Computed values

Hf₄Ti₃C₂N₅ (space group R3m) / DFT-PBEsol / formation energy per atom: -1.6 eV/atom
LiFeSi₂O₆ pyroxene (space group P2₁/c) / r²SCAN+U / convex hull distance ΔE_hull: 0.0 meV atom⁻¹ / ρ: 3.43 g cm⁻³
CaLa₃Ru (space group P1) / DFT-r2SCAN / La 5d orbital occupancy per atom: 2.2 / centroid of the occupied La 5d PDOS (EF = 0): -1.38 eV / La 4f orbital occupancy per atom: 0.1 / centroid of the occupied La 4f PDOS (EF = 0): -1.65 eV / Ru 4d orbital occupancy per atom: 7.4 / centroid of the occupied Ru 4d PDOS (EF = 0): -2.31 eV
TaN(100)/1L GaS / r²SCAN+rVV10 (remark: the sheet didn't stay whole) / unrelaxed work of separation W_sep: 2.028 J/m2 / interface distance d: 2.554 Å / contact work function: 3.096 eV / change in E_vac after adding the 2D layer: 1.177 eV
Ca3BiAs (space group Pmmn) / r²SCAN+rVV10 / VB1–VB2 splitting: 0.15 eV
GaN, interstitial N complexed with a S substitutional on N / DFT-HSE06 / total spin moment for q = +1: 1 μ_B / total spin moment for q = 0: 0 μ_B
Ca2LaAl (space group P4mm) / DFT-r2SCAN / 3d-projected local density of states at the Fermi level per eV per calcium atom: 0.36 / 5d-projected local density of states at the Fermi level per eV per lanthanum atom: 0.60 / 4f-projected local density of states at the Fermi level per eV per lanthanum atom: 0.056 / 3p-projected local density of states at the Fermi level per eV per aluminum atom: 0.25
Sr₃Ca₅Mn₇FeO₂₄ (space group Cm) / r²SCAN+U / saturation magnetization: 0.19 T / degree of spin polarisation at the Fermi energy: 92 %